At the r²SCAN level, Zr9Ni11 (space group I4/m) shows an intraband plasma frequency of 2.16 eV, a root-mean-square Fermi velocity of 2.28 ×10⁵ m/s, a product of electrical resistivity ρ and carrier mean free path λ of 25.7 ×10⁻¹⁶ Ω m², a plasma frequency along the direction where it is lowest of 2.10 eV, a maximum plasma frequency of 2.19 eV and a ρλ product along the best axis of 25.3 ×10⁻¹⁶ Ω m².
According to LDA, Sc substituting for Ca (9-fold site) in Ca2MgAsSb (space group Cmc21) (1 in 12) has a calculated largest Eg near the Fermi energy of 0.885 eV and a calculated highest occupied to lowest unoccupied eigenvalue gap of 0.000 eV.